Compound & Symmetry & Functional & Result \\
\hline
Mn$_2$OF$_2$ & Cc & LDA & 58.4 nm reflectivity calculated with time-dependent DFT 5.1 %; 30.4 nm reflectivity calculated with time-dependent DFT 0.75 %; TDDFT absorption depth at 58.4 nm 10.1 nm; TDDFT absorption depth at 30.4 nm 17.4 nm \\
Cs2NaAlCl6 & Fm-3m & LDA & 58.4 nm reflectivity calculated with time-dependent DFT 12.1 %; 30.4 nm reflectivity calculated with time-dependent DFT 0.35 %; TDDFT absorption depth at 58.4 nm 10.8 nm; TDDFT absorption depth at 30.4 nm 122.3 nm; absorption length ratio L$_{abs}$(30.4 nm)/L$_{abs}$(58.4 nm) 11.3 \\
Os$_8$Ru$_2$B$_{13}$H & R3m & r2SCAN & 58.4 nm reflectivity calculated with time-dependent DFT 42.0 %; 30.4 nm reflectivity calculated with time-dependent DFT 1.67 %; TDDFT absorption depth at 58.4 nm 4.8 nm; TDDFT absorption depth at 30.4 nm 21.8 nm \\